[r²SCAN] Mg3Pt2Be3 in R-3m, no. 166: volume of the unit cell (hexagonal axes, Z = 3) = 344.6 Å³, volume per atom = 14.36 Å³